DFT results

r2SCAN gives monoclinic NaO2RbZn (C2/c) a density of 4.37 g/cm3, an energy above the convex hull of competing phases of -24 meV atom⁻¹ and a cohesive energy Ec of 3.30 eV atom⁻¹.
r2SCAN+rVV10 gives orthorhombic AuLaO2 (Pmmn) a density of 8.91 g/cm3, an energy above the convex hull of competing phases of 226 meV atom⁻¹ and a cohesive energy Ec of 5.68 eV atom⁻¹.
r2SCAN gives hexagonal BaF6HgPb (P-6) a density of 8.05 g/cm3, an energy above the convex hull of competing phases of 34 meV atom⁻¹ and a cohesive energy Ec of 3.93 eV atom⁻¹.
r2SCAN gives rhombohedral Mg2O6SiTi (R-3) a density of 3.86 g/cm3, an energy above the convex hull of competing phases of 90 meV atom⁻¹ and a cohesive energy Ec of 6.05 eV atom⁻¹.
r2SCAN+rVV10 gives orthorhombic LiNdPb2S4 (Cmmm) a density of 5.85 g/cm3 and an energy above the convex hull of competing phases of 39 meV atom⁻¹.
r2SCAN predicts that orthorhombic As2NaPbRb2 (Ibam) has a density of 4.58 g/cm3, an energy above the convex hull of competing phases of 2 meV atom⁻¹, a cohesive energy Ec of 2.35 eV atom⁻¹ and an electronic density of states at the Fermi level N(EF) of 0.29 per eV per atom.
r2SCAN gives monoclinic barium dititanate (C2) a density of 5.09 g/cm3, an energy above the convex hull of competing phases of 5 meV atom⁻¹ and a cohesive energy Ec of 6.59 eV atom⁻¹. In the lab, BaTi2O5 (C2) shows a density of 5.2 g/cm³ (monoclinic, single crystal).
r2SCAN gives tetragonal dysprosium oxytelluride (I4/mmm) a density of 8.46 g/cm3 and an energy above the convex hull of competing phases of -127 meV atom⁻¹.
r2SCAN gives tetragonal La2MnN4Si (I-4) a density of 6.17 g/cm3 and a cohesive energy Ec of 5.53 eV atom⁻¹.
r2SCAN+rVV10 gives tetragonal potassium tetraperoxoniobate (I-42m) a density of 3.21 g/cm3, an energy above the convex hull of competing phases of 98 meV atom⁻¹ and a cohesive energy Ec of 4.28 eV atom⁻¹.
r2SCAN gives rhombohedral cesium hexafluoroantimonate (R-3) a density of 4.23 g/cm3, an energy above the convex hull of competing phases of -99 meV atom⁻¹ and a cohesive energy Ec of 3.86 eV atom⁻¹.
PBE predicts that rhombohedral Ba3Nb2S8 (R-3m) has a density of 3.82 g/cm3, an energy above the convex hull of competing phases of -17 meV atom⁻¹ and a cohesive energy Ec of 4.92 eV atom⁻¹.
r2SCAN+rVV10 gives Na3Ni11Co3O28 (P1) a density of 4.77 g/cm3, an energy above the convex hull of competing phases of 11 meV atom⁻¹ and a cohesive energy Ec of 4.54 eV atom⁻¹.
r2SCAN predicts that rock-salt RbBr (Fm-3m) has a density of 3.31 g/cm3 and a cohesive energy Ec of 3.03 eV atom⁻¹. As measured, RbBr (Fm-3m) has a density of 3.378 g/cm³ (single crystal, 220 K) and a cohesive energy of 3.05 eV per atom.
PBE+U gives inverse spinel nickel ferrite (Imma) a density of 5.15 g/cm3. Experiment gives NiFe2O4 (spinel, Fd-3m) a density of 5.38 g/cm³ (X-ray density).
HSE06+D3 predicts that monoclinic NiS4 (P2/m) has a density of 3.70 g/cm3.
r2SCAN gives tetragonal CeCo2Si2 (I4/mmm) a density of 6.84 g/cm3, an energy above the convex hull of competing phases of -75 meV atom⁻¹, a cohesive energy Ec of 5.25 eV atom⁻¹ and an electronic density of states at the Fermi level N(EF) of 0.86 per eV per atom.
r2SCAN+U predicts that Sr3Mn2O7 (I4/mmm) has a density of 5.56 g/cm3.
r2SCAN gives rhombohedral Fe5Hf (R-3m) a density of 9.44 g/cm3, an energy above the convex hull of competing phases of 41 meV atom⁻¹, a cohesive energy Ec of 5.04 eV atom⁻¹ and an electronic density of states at the Fermi level N(EF) of 0.46 per eV per atom.
r2SCAN predicts that monoclinic O13Sb6 (C2) has a density of 5.59 g/cm3, an energy above the convex hull of competing phases of 37 meV atom⁻¹ and a cohesive energy Ec of 4.18 eV atom⁻¹.
r2SCAN gives trigonal In2NiSn (P-3m1) a density of 7.79 g/cm3, an energy above the convex hull of competing phases of 39 meV atom⁻¹, a cohesive energy Ec of 3.29 eV atom⁻¹ and an electronic density of states at the Fermi level N(EF) of 0.34 per eV per atom.
r2SCAN+rVV10 predicts that orthorhombic vanadium oxyhydroxide (P212121) has a density of 4.32 g/cm3, an energy above the convex hull of competing phases of 6 meV atom⁻¹ and a cohesive energy Ec of 5.35 eV atom⁻¹. In experiments on VO(OH) (montroseite, Pnma), the density is 4 g/cm³.
r2SCAN predicts that tetragonal F5ORb2V (I4mm) has a density of 3.56 g/cm3 and a cohesive energy Ec of 4.55 eV atom⁻¹.
r2SCAN+rVV10 gives Cs2AgRhCl6 (Fm-3m) a density of 4.45 g/cm3, an energy above the convex hull of competing phases of -14 meV atom⁻¹ and a cohesive energy Ec of 3.36 eV atom⁻¹.
PBE predicts that rhombohedral CaNi2Rh (R-3m) has a density of 6.94 g/cm3, an energy above the convex hull of competing phases of 36 meV atom⁻¹, a cohesive energy Ec of 4.49 eV atom⁻¹ and an electronic density of states at the Fermi level N(EF) of 1.24 per eV per atom.
r2SCAN+rVV10 predicts that cubic Cl12K3Na3Tb2 (Ia-3d) has a density of 2.60 g/cm3 and an energy above the convex hull of competing phases of 58 meV atom⁻¹.
r2SCAN+rVV10 predicts that cubic Be3Mg4O13Si3 (P-43n) has a density of 2.77 g/cm3 and a cohesive energy Ec of 6.10 eV atom⁻¹.
r2SCAN predicts that hexagonal BiPbPt2 (P-6m2) has a density of 14.74 g/cm3, an energy above the convex hull of competing phases of -2 meV atom⁻¹, a cohesive energy Ec of 4.41 eV atom⁻¹ and an electronic density of states at the Fermi level N(EF) of 0.42 per eV per atom.
r2SCAN predicts that BaCdSn (P63/mmc) has a density of 5.92 g/cm3, an energy above the convex hull of competing phases of -36 meV atom⁻¹, a cohesive energy Ec of 2.79 eV atom⁻¹ and an electronic density of states at the Fermi level N(EF) of 0.07 per eV per atom.
r2SCAN+U predicts that rhombohedral F6FeIr (R-3) has a density of 6.10 g/cm3 and an energy above the convex hull of competing phases of 12 meV atom⁻¹.
r2SCAN predicts that triclinic FeMnSe4Tl3 (P1) has a density of 6.45 g/cm3, an energy above the convex hull of competing phases of 24 meV atom⁻¹ and a cohesive energy Ec of 3.26 eV atom⁻¹.
r2SCAN predicts that trigonal Ba2HIr (P3m1) has a density of 5.94 g/cm3, a cohesive energy Ec of 3.66 eV atom⁻¹ and an electronic density of states at the Fermi level N(EF) of 0.33 per eV per atom.